Calculated properties

When Ge3Si3N8 in C2 is calculated with PET-OMAD-S (machine-learned potential), the unit cell volume (28 atoms) is 292.1 Å³. When barium manganese ruthenium hydride (BaMnRuH6) in Cc is calculated with r2SCAN meta-GGA, the unit cell volume is 412.9 Å³ and the number of formula units Z is 4. When Sn4S4SeTe3 in P3m1 is calculated with r2SCAN+D3(BJ), the unit cell volume (12 atoms) is 322.2 Å³ and the volume per atom is 26.85 Å³. When strontium zirconium tin oxide (Sr2ZrSnO6) in I4/m is calculated with SevenNet-l3i5 (machine-learned potential), the unit cell volume is 281.8 Å³ and the number of formula units Z is 2. When Tl2SnGeBr6 in P21/c is calculated with r2SCAN+rVV10, the unit cell volume is 642.6 Å³, the number of atoms in the cell is 20 and the volume per atom is 32.13 Å³. When RhSbO4 in P21/c is calculated with DFT (PBEsol), the unit cell volume (Z = 2) is 133.4 Å³. When K2GeTe4 in P21/c is calculated with r2SCAN+rVV10, the unit cell volume is 1027 Å³ and the number of formula units Z is 4. We ran r2SCAN meta-GGA on B4NPSb2 in R3m and found that its unit cell volume (hexagonal axes, Z = 3) is 328.6 Å³ and its volume per atom is 13.69 Å³. We ran DFT (PBEsol) on LaSeF (lanthanum fluoride selenide) in Cmcm and found that its unit cell volume is 312.1 Å³ and its number of formula units Z is 4. We ran r2SCAN meta-GGA on Sc3CuAu2In3 intermetallic in P-62m and found that its unit cell volume is 176.3 Å³ and its number of atoms in the cell is 9. We ran DFT (PBEsol) on Ti6NbV2Zn3 intermetallic in Cmmm and found that its unit cell volume is 365.5 Å³, its number of formula units Z is 2 and its volume per atom is 15.23 Å³. When Li2O (lithium oxide) in Fm-3m is calculated with PET-OMat-S (machine-learned potential), the unit cell volume (Z = 4) is 99.02 Å³. When V2Mn4Ga3 intermetallic in P-3m1 is calculated with r2SCAN meta-GGA, the unit cell volume is 126.6 Å³ and the number of atoms in the cell is 9. We ran r2SCAN meta-GGA on MgPt5P in P4/mmm and found that its unit cell volume is 106.5 Å³ and its number of atoms in the cell is 7. When thallium tantalum fluoride (TlTaF6) in Fm-3m is calculated with r2SCAN0, the unit cell volume (Z = 4) is 841.3 Å³. When Sn2GeSi21 in Cm is calculated with DFT (PBEsol), the unit cell volume is 1015 Å³ and the number of atoms in the cell is 48.